First-principles data

Task: estimate the PET-OMAD-S (machine-learned potential) result for HfWC (space group P31m).
Answer: unit cell volume (9 atoms) 124.3 Å³

Task: estimate the r2SCAN+rVV10 result for SrBi2O4 (space group C2/m).
Answer: unit cell volume 498.7 Å³ and number of atoms in the cell 28

Task: estimate the PBE result for Co2ZrIn (space group Fm-3m).
Answer: unit cell volume 247.4 Å³ and number of atoms in the cell 16

Q: What does MACE-MPA-0 (machine-learned potential) give for MgScRhPt (space group F-43m)?
A: The unit cell volume (16 atoms) is 259.9 Å³.

Task: estimate the PET-MAD-S 1.6 (machine-learned potential) result for BaSrHfZrO6 (space group Pmmm).
Answer: unit cell volume 143.9 Å³ and number of formula units Z 1

Q: What does MACE-MPA-0 (machine-learned potential) give for GeTiO4 (space group P-3m1)?
A: The unit cell volume is 553.8 Å³ and the number of formula units Z is 4.

Task: estimate the r2SCAN+U result for La3Cu2AmO8 (space group P4mm).
Answer: unit cell volume (Z = 1) 196.1 Å³

Task: estimate the PET-OMAD-S (machine-learned potential) result for AlB2-type MgB2.
Answer: unit cell volume (3 atoms) 28.46 Å³

Q: What does HSE06 give for BaCdGa3 (space group F222)?
A: The unit cell volume is 479.4 Å³ and the number of atoms in the cell is 20.

Task: estimate the LDA result for BiPS4 (space group I-4).
Answer: unit cell volume 270.9 Å³ and number of atoms in the cell 12

Task: estimate the WC result for W (space group Im-3m).
Answer: unit cell volume (2 atoms) 31.53 Å³

Q: What does PET-OMAD-S+D3(BJ) (machine-learned potential) give for C6H4F4Br2P2 (space group P-1)?
A: The unit cell volume (Z = 1) is 273.8 Å³ and the volume per atom is 15.21 Å³.

Task: estimate the PBEsol result for U4Ir4TlIn (space group P4/m).
Answer: unit cell volume 200.9 Å³ and number of formula units Z 1

Q: What does r2SCANh give for antifluorite Mg2Si?
A: The unit cell volume is 253.7 Å³, the number of formula units Z is 4 and the volume per atom is 21.14 Å³.

Task: estimate the r2SCAN result for V6Mo5Ir (space group Immm).
Answer: unit cell volume (24 atoms) 339.6 Å³

Q: What does GFN1-xTB (tight binding) give for Ga7AlAs7Bi (space group R3m)?
A: The unit cell volume (hexagonal axes, 48 atoms) is 1215 Å³.

Task: estimate the r2SCAN result for TeO3 (space group R-3c).
Answer: unit cell volume (hexagonal axes, 24 atoms) 277.0 Å³ and volume per atom 11.54 Å³

Task: estimate the HISS+SOC result for Rb5AgC2O6F2 (space group Pm).
Answer: unit cell volume 298.1 Å³, number of atoms in the cell 16 and volume per atom 18.63 Å³

Task: estimate the SevenNet-l3i5 (machine-learned potential) result for Fe2GaB2 (space group P2/m).
Answer: unit cell volume (Z = 1) 48.62 Å³

Task: estimate the PET-OMat-S (machine-learned potential) result for Mn3Co2IrGe6 (space group Cmmm).
Answer: unit cell volume 362.3 Å³, number of formula units Z 2 and volume per atom 15.10 Å³

Task: estimate the PET-OMat-S (machine-learned potential) result for GdAsO4 (space group I41/amd).
Answer: unit cell volume 337.3 Å³, number of atoms in the cell 24 and volume per atom 14.05 Å³

Task: estimate the PET-MAD-S 1.6 (machine-learned potential) result for RuOsTe2Se2 (space group C2).
Answer: unit cell volume (Z = 4) 507.0 Å³

Q: What does r2SCAN give for Ti4ZnInP2 (space group P-6m2)?
A: The unit cell volume (Z = 1) is 138.7 Å³.

Task: estimate the r2SCAN result for VPd6Ag3 (space group P21/m).
Answer: unit cell volume (Z = 2) 309.4 Å³

Q: What does PET-OMAD-S (machine-learned potential) give for Ni4N (space group P-43m)?
A: The unit cell volume is 51.76 Å³, the number of formula units Z is 1 and the volume per atom is 10.35 Å³.

Q: What does LDA give for PrRu4B4 (space group P42/n)?
A: The unit cell volume (18 atoms) is 218.7 Å³ and the volume per atom is 12.15 Å³.

Task: estimate the r2SCAN result for CaPdF6 (space group R-3).
Answer: unit cell volume (hexagonal axes) 341.3 Å³ and number of formula units Z 3

Task: estimate the r2SCAN+D3(BJ)-ATM result for Zr3Ti3AgIn (space group R3).
Answer: unit cell volume (hexagonal axes, Z = 3) 464.3 Å³

Q: What does vdW-DF2 give for NaBaP3O9 (space group P212121)?
A: The unit cell volume is 826.6 Å³ and the number of atoms in the cell is 56.

Q: What does PET-OMat-S+D3(BJ) (machine-learned potential) give for 2H-WSSe?
A: The unit cell volume (6 atoms) is 112.3 Å³.

Q: What does r2SCAN give for CsLa3Ir3Si10 (space group Amm2)?
A: The unit cell volume is 1376 Å³, the number of atoms in the cell is 68 and the volume per atom is 20.24 Å³.

Q: What does r2SCAN give for Mg2Mn3Si (space group C2)?
A: The unit cell volume (12 atoms) is 192.1 Å³.